Calculated properties

- Cu3CrF12 (space group C2/c, no. 15): r2SCAN+U volume of the conventional unit cell 742.4 Å³, number of atoms in the cell 64, volume per atom 11.60 Å³
- Ba2Pt3 (space group Cmce, no. 64): r²SCAN volume of the unit cell 504.8 Å³, number of formula units Z 4
- MgAgGa (space group Pnma, no. 62): r²SCAN unit cell volume (12 atoms) 216.2 Å³
- Ca3ZrTi2O9 (space group P-3m1, no. 164): rigid-ion Morse (force field) unit-cell volume (15 atoms) 183.8 Å³
- InGaS3 (space group Cmc21, no. 36): rev-vdW-DF2 unit cell volume 450.6 Å³, number of formula units Z 4
- NaCsGeF6 (space group F-43m): PBE cell volume V (36 atoms) 645.8 Å³
- SrCaCu4O4 (space group I-4m2, no. 119): PBEsol cell volume V 271.3 Å³, number of formula units Z 2
- BaSn2P2 (space group I4/mmm, no. 139): PW91 volume of the unit cell 289.1 Å³, number of atoms in the cell 10
- CsTlBr3 (space group Fm-3m, no. 225): PET-OMat-S (machine-learned potential) unit cell volume 1665 Å³, number of formula units Z 8
- RbAgH3 (space group I4/mmm): HSE06 volume of the conventional unit cell (20 atoms) 334.7 Å³
- TiAlBrCl5 (space group P1): PBEsol volume of the unit cell 172.7 Å³, number of atoms in the cell 8
- LaCo2Ge2 (space group I4/mmm, no. 139): HSE12 conventional cell volume 167.1 Å³, number of formula units Z 2